AuCuY₂O₄ in #187 by r2SCAN → second-order elastic constant C11 186 GPa, second-order elastic constant C12 68.2 GPa, second-order elastic constant C13 95.7 GPa, second-order elastic constant C33 288 GPa, second-order elastic constant C44 9.8 GPa
C₂₄H₂₃BrO₃ in #1 by r2SCAN+rVV10 → second-order elastic constant C11 12.8 GPa, second-order elastic constant C12 9.1 GPa, second-order elastic constant C13 9.3 GPa, second-order elastic constant C22 23.4 GPa, second-order elastic constant C23 8.5 GPa, second-order elastic constant C33 18.8 GPa
PtRh₄Ti₅ in #123 by r2SCAN → second-order elastic constant C11 300 GPa, second-order elastic constant C12 111 GPa, second-order elastic constant C13 162 GPa, second-order elastic constant C33 292 GPa, second-order elastic constant C44 66.8 GPa, second-order elastic constant C66 48.8 GPa
Mg2Ir5SiB2 in P4/mbm by r2SCAN → second-order elastic constant C11 422 GPa, second-order elastic constant C12 194 GPa, second-order elastic constant C13 143 GPa, second-order elastic constant C33 528 GPa, second-order elastic constant C44 107 GPa, second-order elastic constant C66 134 GPa
BeS (beryllium sulphide) in #186 by r2SCAN → second-order elastic constant C11 197 GPa, second-order elastic constant C12 56.1 GPa, second-order elastic constant C13 38.8 GPa, second-order elastic constant C33 215 GPa, second-order elastic constant C44 62.0 GPa
C₂₆H₂₂N₆ in #2 by r2SCAN+rVV10 → second-order elastic constant C11 21.1 GPa, second-order elastic constant C12 12.3 GPa, second-order elastic constant C13 6.1 GPa, second-order elastic constant C22 23.4 GPa, second-order elastic constant C23 8.7 GPa, second-order elastic constant C33 28.3 GPa
CrY₃B₇ in #63 by r2SCAN → second-order elastic constant C11 343 GPa, second-order elastic constant C12 77.6 GPa, second-order elastic constant C13 63.1 GPa, second-order elastic constant C22 325 GPa, second-order elastic constant C23 79.6 GPa, second-order elastic constant C33 383 GPa
Rb₂PO₃F (rubidium monofluorophosphate) in #62 by r2SCAN → second-order elastic constant C11 51.6 GPa, second-order elastic constant C12 17.5 GPa, second-order elastic constant C13 18.5 GPa, second-order elastic constant C22 50.0 GPa, second-order elastic constant C23 19.2 GPa, second-order elastic constant C33 52.9 GPa
RuHoSi in #62 by r2SCAN → second-order elastic constant C11 237 GPa, second-order elastic constant C12 97.0 GPa, second-order elastic constant C13 96.8 GPa, second-order elastic constant C22 215 GPa, second-order elastic constant C23 135 GPa, second-order elastic constant C33 187 GPa
inverse spinel Mg2TiO4 in Imma by r2SCAN → second-order elastic constant C11 253 GPa, second-order elastic constant C12 69.7 GPa, second-order elastic constant C13 132 GPa, second-order elastic constant C22 334 GPa, second-order elastic constant C23 117 GPa, second-order elastic constant C33 224 GPa
Co₂Sr₂As₂N in #12 by r2SCAN → second-order elastic constant C11 143 GPa, second-order elastic constant C12 21.7 GPa, second-order elastic constant C13 34.8 GPa, second-order elastic constant C22 128 GPa, second-order elastic constant C23 49.9 GPa, second-order elastic constant C33 93.3 GPa
AuCu₃Pd in #15 by r2SCAN → second-order elastic constant C11 251 GPa, second-order elastic constant C12 149 GPa, second-order elastic constant C13 94.3 GPa, second-order elastic constant C22 223 GPa, second-order elastic constant C23 137 GPa, second-order elastic constant C33 264 GPa
CdCu₂GeTe₂Se₂ in #5 by r2SCAN+rVV10 → second-order elastic constant C11 89.0 GPa, second-order elastic constant C12 50.5 GPa, second-order elastic constant C13 38.7 GPa, second-order elastic constant C22 81.0 GPa, second-order elastic constant C23 51.7 GPa, second-order elastic constant C33 91.0 GPa
Pt₄Mg₄Sc₅ in #87 by r2SCAN → second-order elastic constant C16 -6.6 GPa
RuNiMo in #63 by r2SCAN → second-order elastic constant C44 113 GPa, second-order elastic constant C55 116 GPa, second-order elastic constant C66 94.2 GPa
PtMo₅V₆ in #71 by r2SCAN → second-order elastic constant C11 369 GPa, second-order elastic constant C12 148 GPa, second-order elastic constant C13 210 GPa, second-order elastic constant C22 436 GPa, second-order elastic constant C23 145 GPa, second-order elastic constant C33 374 GPa